Computed values

When ordered Ta2In0.5Ga0.5 (C2/m) ((001)-plane biaxial strain: +2%) is calculated with DFT (r2SCAN), the longest In bond length in the first coordination shell is 3.009 Å and the ε⊥ (normal to the (001) plane) is -2.619 %.